DFT results

Calculations on CrB-type ScSi with r2SCAN, for the best-conducting or the mean polarisation (remark: above a zero of ε1 at 1.55 eV that is too damped to count) yield an energy of the lowest plasmon for the best-conducting or the mean polarisation of 16.32 eV.

Calculations on AlB2-type TaB2 (+3.6% uniaxial strain parallel to [11-20]) with r2SCAN yield a mean transverse strain of -0.900 %.

Calculations on Sn5GeTe7 (C2/m, no. 12) with r2SCAN+rVV10 yield a field gradient Vzz (Ge) of 2.98 ×10²¹ V/m², a field gradient's asymmetry (Ge) of 0.56, a quadrupole coupling size (Ge) of 14.1 MHz and a highest NQR line (Ge) of 2.29 MHz.

With HSE06, we obtain for p-type transport in Ba3Al3P5 (R-3c, no. 167) a Seebeck coefficient at 300 K (doping 1e+18 per cm³) of 598 μV/K, a Seebeck coefficient at 300 K (doping 1e+19 per cm³) of 400 μV/K, a Seebeck coefficient at 300 K (doping 1e+20 per cm³) of 206 μV/K and a Seebeck coefficient at 300 K (doping 1e+21 per cm³) of 33 μV/K.

Calculations on Ag16In15OsTe24Se8 (P1, no. 1) with r2SCAN+rVV10 yield a shear modulus of 13 GPa and a Young's modulus of 35 GPa.

With PET-OMat-S (machine-learned potential), we obtain for an Ir2Pt(010) slab (Cmcm, no. 63) (film 11.6 angstroms in thickness) a surface energy of 2.20 J/m².

With HSE06, we obtain for Au4Cu2LiZn2 (C2/m, no. 12) an energy of formation of -0.24 eV per atom.

Calculations on LaFe2P2 (I4/mmm, no. 139) with r2SCAN yield a compliances at 0 K (S11 + S12) of 6.19 1/TPa, a compliances at 0 K (S13) of -3.64 1/TPa and a compliances at 0 K (S33) of 13.1 1/TPa.

Calculations on Pt4Cu3Ga (Pmmm, no. 47) with r2SCAN yield a net moment of 0.00 μB per atom.

Calculations on SrMg2O3 (P-3m1, no. 164) with r2SCAN yield a work of adhesion to Ag(111) by r2SCAN of 0.39 J/m², an energy of the interface with Ag(111) by r2SCAN of 1.06 J/m² and a wetting ratio with Ag(111) by r2SCAN of 0.22.

With HSE06, we obtain for a Cu-on-Ti substitution (Cu_Ti) in tetragonal perovskite BaTiO3 (remark: further charges may be stable; By its imaginary polar vibration the perfect crystal would distort at 0 K, and these numbers are for the undistorted form) a transition level above valence band (-1/-2) of 0.52 eV, a transition level below conduction band (-1/-2) of 2.83 eV, a transition level above valence band (-2/-3) of 2.75 eV and a transition level below conduction band (-2/-3) of 0.60 eV.

Calculations on ScMn2Pd5 (I4/mmm) with r2SCAN yield a states at the Fermi level per eV per atom of its element (Sc 3d) of 0.46, a states at the Fermi level per eV per atom of its element (Mn 3d) of 0.26 and a states at the Fermi level per eV per atom of its element (Pd 4d) of 0.11.

With HSE06, we obtain for Sr2Mg4BiSb3 (Amm2, no. 38) (remark: doubtful: the cell and its end members may not have kept one structure) an energy of mixing from SrMg2Bi2 and SrMg2Sb2 in the I4/mmm structure of 1.063 meV/atom.

Calculations on a SrAu2In(10-10) slab (P63/mmc, no. 194) (film 12.4 angstroms in thickness) with HSE06 yield a work function of 3.19 eV.

Calculations on CsYCdSe3 (Cmcm, no. 63) with r2SCAN+rVV10 yield a cohesive energy of 4.04 eV per atom.

With r2SCAN+rVV10, we obtain for EuBi3O4Br4 (P4mm, no. 99) an energy of formation of -1.65 eV per atom.

With r2SCAN, we obtain for Ni3Pd4Cu (C2/m, no. 12) an energy of formation of 0.00 eV per atom.

Calculations on Sc4SiSb (P21/m, no. 11) with r2SCAN yield an energy of formation of -0.72 eV per atom.

Calculations on K2Ca2PAs (P4mm, no. 99) with PBEsol yield a static permittivity of 15.9.

Calculations on Sr2LuReO6 (P-1, no. 2) with r2SCAN yield a net moment of 0.00 μB per atom.

Calculations on K4V2O5Se2 (C2/m, no. 12) with HSE06 yield a theoretical band gap of 2.25 eV.

With r2SCAN shifted to the HSE06 gap, we obtain for RaGaAlO4 (P321) a refractive index at long wavelengths of 1.71, an electronic permittivity of 2.94, a refractive index at 589 nm of 1.74, a birefringence at long wavelengths of 0.014, a birefringence at 589 nm of 0.016 and a Abbe number of 49.

Calculations on Ba8Bi5Te (I-4, no. 82) with r2SCAN+rVV10 yield a resistivity times mean free path along worst axis of 67.9 ×10⁻¹⁶ Ω m².

Calculations on P42/mnm MoO2(001) on Fd-3m TiW(100) [bcc (100)] with r2SCAN+rVV10 yield a work of separation of 3.97 J/m², a shortest distance across of 1.86 Å and a contact potential of 0.62 eV.